First-principles data

We ran r2SCAN+rVV10 on KEuHgSb [#216] and found that its formation energy relative to the convex hull is 48 meV atom⁻¹, its cohesive energy Ec is 2.46 eV atom⁻¹, its density is 6.87 g/cm3 and its E_form (SOC) is -0.743 eV atom⁻¹.

When a Sm-on-Te substitution in Zn₂Te₃O₈ [#15] (site 8f at 0.14 0.2 0.05) is calculated with r2SCAN with HSE06 band edges (remark: further charges may be stable), the zero-phonon line for electron capture in charge state 0 is 3.38 eV, the reorganisation energy λ for electron capture by a centre of charge 0 is 1.10 eV, the mean phonon energy of the q → q − 1 electron-capture transition with q = 0 is 41 meV, the Huang–Rhys factor (lower bound) for electron capture in the 0 charge state is 27.2, the configuration-coordinate crossing-point barrier for electron capture by the 0 charge state is 1.17 eV and the peak emission energy Eem for electron capture at charge 0 (if radiative) is 2.27 eV.